DFT results

Boltzmann equation in r2SCAN+U run on Cu₃EuO₄ (Pm3̄n, no. 223) finished: r2SCAN+U average phonon linewidth-to-frequency ratio at room temperature = 2.8 %